* monoclinic PtPdGeSi [#6], under uniaxial strain of +1% in the [001] direction: r²SCAN maximum distance from Pt to its first-shell neighbors 3.069 angstrom, average Poisson strain -0.353 %